DFT results

crystal  space group  theory  plasma frequency [eV]  rms Fermi velocity [×10⁵ m/s]  resistivity times mean free path [×10⁻¹⁶ Ω m²]  lowest plasma frequency [eV]  highest plasma frequency [eV]  resistivity times mean free path along best axis [×10⁻¹⁶ Ω m²]
HfPd5Zn  P4/mmm  r2SCAN meta-GGA  4.55  6.16  15.2  4.55  4.56  15.1
ordered Ba0.75Ca0.25Mg2  R3m  r2SCAN meta-GGA  2.91  3.30  21.2  2.64  3.04  19.7